DFT results

Formula & Symmetry & Method & Result \\
\hline
Al$_{4}$As$_{3}$N & P-43m & PET-OMAD-S (machine-learned potential) & unit cell volume (Z = 1) 151.9 Å³ \\
BaYGaTaN3 & Cmcm & DFT-r2SCAN & unit cell volume (Z = 4) 490.6 Å³ \\
BAlP$_{2}$ & P-4m2 & PET-OMat-S (machine-learned potential) & unit cell volume (4 atoms) 64.18 Å³ \\
Cs$_{2}$SeI$_{4}$ & I4/mmm & DFT (LDA) & unit cell volume 635.9 Å³; number of atoms in the cell 14 \\
La2PtSi & P21/m & DFT-r2SCAN & unit cell volume (8 atoms) 208.5 Å³ \\
Hf$_{5}$RhRu$_{4}$ & P4/mmm & MACE-MPA-0 (machine-learned potential) & unit cell volume (10 atoms) 171.5 Å³ \\
GaAlN$_{2}$ & Pmc2$_{1}$ & revPBE+D3 & unit cell volume 89.76 Å³; number of atoms in the cell 8 \\
Fe$_{6}$PdNi & P4/mmm & DFT-PBEsol & unit cell volume 93.95 Å³; number of atoms in the cell 8 \\
Cd5HgSe6 & P3m1 & PET-MAD-S 1.6 (machine-learned potential) & unit cell volume 348.1 Å³; number of formula units Z 1; volume per atom 29.00 Å³ \\
Cu3Ag & Pmmn & DFT-r2SCAN & unit cell volume 103.9 Å³; number of formula units Z 2 \\
SmIr2Si2 & I4/mmm & DFT-PBE & unit cell volume (10 atoms) 169.7 Å³ \\
YCo3B2 & P6/mmm & DFT-r2SCAN & unit cell volume (Z = 1) 63.98 Å³; volume per atom 10.66 Å³ \\
HgGa$_{4}$P$_{4}$Te & R3m & DFT-PBEsol & unit cell volume (hexagonal axes) 671.4 Å³; number of atoms in the cell 30 \\
AsPTe$_{3}$ & Cm & PET-MAD-S 1.6+D3(BJ) (machine-learned potential) & unit cell volume 562.7 Å³; number of formula units Z 4 \\
PtPb$_{4}$ & Ccce & rev-vdW-DF2 & unit cell volume 589.9 Å³; number of formula units Z 4 \\
LiCdAlS$_{3}$ & Cm & DFT-r2SCAN & unit cell volume 257.3 Å³; number of formula units Z 2 \\